DFT results

Compound, Symmetry, Method, Result
BaSrAuN, Cmcm, r2SCAN+rVV10, cell volume V (16 atoms) 398.9 Å³
YNiCu, Imm2, r2SCAN, unit cell volume 203.5 Å³; number of atoms in the cell 12; volume per atom 16.96 Å³
orthorhombic Al3EuMg, "F222, no. 22", SCAN+rVV10, volume of the unit cell (20 atoms) 437.2 Å³; volume per atom 21.86 Å³
rhombohedral HgK4P2, "R-3m, no. 166", PET-OMat-S (machine-learned potential), "unit-cell volume (hexagonal axes, 21 atoms) 768.0 Å³; volume per atom 36.57 Å³"
monoclinic ordered Ba0.5Ca0.5CO3, "P21/m, no. 11", r2SCAN, conventional cell volume (20 atoms) 266.8 Å³
monoclinic As5Hf2PY4, "Cm, no. 8", PBEsol, cell volume 520.1 Å³; number of formula units Z 2; volume per atom 21.67 Å³
monoclinic Au8BiSn2, "C2/m, no. 12", r2SCAN, unit cell volume (Z = 2) 458.9 Å³
monoclinic CdClO2Sb, "P21/m, no. 11", PBEsol, conventional cell volume 177.5 Å³; number of formula units Z 2; volume per atom 17.75 Å³
rhombohedral Ba2LaO6Ru, "R-3, no. 148", SevenNet-l3i5 (machine-learned potential), volume of the conventional unit cell (hexagonal axes) 484.1 Å³; number of formula units Z 3
cubic AlCl6Cs2Li, "Fm-3m, no. 225", HSE06, unit cell volume 1047 Å³; number of atoms in the cell 40
tetragonal BiBrO, "P4/nmm, no. 129", vdW-DF3-opt2, unit cell volume 126.2 Å³; number of atoms in the cell 6
PrTbNBr3, C2/m, r2SCAN+rVV10, conventional cell volume (24 atoms) 649.0 Å³; volume per atom 27.04 Å³